According to r2SCAN+rVV10, monoclinic C14H8Br2S2 (space group No. 15) has a ΔE_hull of 179 meV/atom, a crystal binding energy relative to isolated atoms of 5.16 eV/atom and a ρ_calc of 2.15 g/cm^3.
According to LDA+SOC, a neutral Ca-on-Ag antisite in cubic CaAgZn4 (space group No. 216) (24-atom supercell) has an electronic density of states near the Fermi level (within about 0.4 eV) of 0.369 states/eV per atom.